First-principles data

NaLiSi2O5·2H2O (C2/c), holes by HSE06+SOC → S (900 K, doping 1e+18 cm⁻³) 823 uV/K, S (900 K, doping 1e+19 cm⁻³) 625 uV/K, S (900 K, doping 1e+20 cm⁻³) 426 uV/K, S (900 K, doping 1e+21 cm⁻³) 226 uV/K
stannite Cu2ZnSiS4 (I-42m), holes by r2SCAN+SOC → S (900 K, doping 1e+18 cm⁻³) 778 uV/K, S (900 K, doping 1e+19 cm⁻³) 580 uV/K, S (900 K, doping 1e+20 cm⁻³) 385 uV/K, S (900 K, doping 1e+21 cm⁻³) 205 uV/K